DFT results

Q: What does r2SCAN+rVV10 give for tetragonal Ag2ZnSiTe4 (I-4, tetragonal)?
A: The Ag root mean square displacement (1D RMSD) at 0 K is 0.053 angstrom, the Zn root mean square displacement (1D RMSD) at 0 K is 0.052 angstrom, the Si root mean square displacement (1D RMSD) at 0 K is 0.051 angstrom and the Te root mean square displacement (1D RMSD) at 0 K is 0.042 angstrom.

Q: What does r2SCAN+rVV10 give for monoclinic AgAlTeS (Cc, monoclinic)?
A: The Ag root mean square displacement (1D RMSD) at 0 K is 0.054 angstrom, the Al root mean square displacement (1D RMSD) at 0 K is 0.054 angstrom, the Te root mean square displacement (1D RMSD) at 0 K is 0.041 angstrom and the S root mean square displacement (1D RMSD) at 0 K is 0.054 angstrom.

Task: estimate the r2SCAN+rVV10 result for orthorhombic Cs2MgCl4 (Pnma, orthorhombic).
Answer: Cs root mean square displacement (1D RMSD) at 0 K 0.055 angstrom, Mg root mean square displacement (1D RMSD) at 0 K 0.062 angstrom and Cl root mean square displacement (1D RMSD) at 0 K 0.075 angstrom

Task: estimate the r2SCAN+rVV10 result for BaIBr (Pnma).
Answer: Ba root mean square displacement (1D RMSD) at 0 K 0.043 angstrom, I root mean square displacement (1D RMSD) at 0 K 0.046 angstrom and Br root mean square displacement (1D RMSD) at 0 K 0.049 angstrom

Q: What does r2SCAN meta-GGA give for monoclinic Gd3ONSe2 (C2/m, monoclinic)?
A: The Gd root mean square displacement (1D RMSD) at 0 K is 0.032 angstrom, the O root mean square displacement (1D RMSD) at 0 K is 0.055 angstrom, the N root mean square displacement (1D RMSD) at 0 K is 0.055 angstrom and the Se root mean square displacement (1D RMSD) at 0 K is 0.043 angstrom.

Q: What does r2SCAN+rVV10 give for trigonal SrCa2Sb2 (P-3m1, trigonal)?
A: The Sr root mean square displacement (1D RMSD) at 0 K is 0.048 angstrom, the Ca root mean square displacement (1D RMSD) at 0 K is 0.055 angstrom and the Sb root mean square displacement (1D RMSD) at 0 K is 0.042 angstrom.

Task: estimate the r2SCAN meta-GGA result for fcc calcium (Fm-3m, cubic).
Answer: Ca root mean square displacement (1D RMSD) at 0 K 0.065 angstrom

Q: What does r2SCAN meta-GGA give for Ba2InO3F (P4/nmm)?
A: The Ba root mean square displacement (1D RMSD) at 0 K is 0.038 angstrom, the In root mean square displacement (1D RMSD) at 0 K is 0.033 angstrom, the O root mean square displacement (1D RMSD) at 0 K is 0.066 angstrom and the F root mean square displacement (1D RMSD) at 0 K is 0.082 angstrom.

Q: What does r2SCAN meta-GGA give for tetragonal Zr4O5N2 (I4cm, tetragonal)?
A: The Zr root mean square displacement (1D RMSD) at 0 K is 0.032 angstrom, the O root mean square displacement (1D RMSD) at 0 K is 0.053 angstrom and the N root mean square displacement (1D RMSD) at 0 K is 0.051 angstrom.

Q: What does r2SCAN meta-GGA give for orthorhombic LiCdPO4 (Pna21, orthorhombic)?
A: The Li root mean square displacement (1D RMSD) at 0 K is 0.097 angstrom, the Cd root mean square displacement (1D RMSD) at 0 K is 0.038 angstrom, the P root mean square displacement (1D RMSD) at 0 K is 0.042 angstrom and the O root mean square displacement (1D RMSD) at 0 K is 0.059 angstrom.

Task: estimate the r2SCAN meta-GGA result for CaYAgSe3 (P21/m).
Answer: Ag root mean square displacement (1D RMSD) at 0 K 0.048 angstrom, Ca root mean square displacement (1D RMSD) at 0 K 0.059 angstrom, Y root mean square displacement (1D RMSD) at 0 K 0.041 angstrom and Se root mean square displacement (1D RMSD) at 0 K 0.044 angstrom

Q: What does r2SCAN meta-GGA give for rhombohedral K2Zr(IO3)6 (R-3, rhombohedral)?
A: The K root mean square displacement (1D RMSD) at 0 K is 0.066 angstrom, the Zr root mean square displacement (1D RMSD) at 0 K is 0.037 angstrom, the I root mean square displacement (1D RMSD) at 0 K is 0.037 angstrom and the O root mean square displacement (1D RMSD) at 0 K is 0.067 angstrom.